First-principles data

PBEsol gives tetragonal LaIr2GeSi in I4mm, no. 107 (remark: without LO-TO splitting) a highest zone-center phonon frequency of 379 cm⁻¹.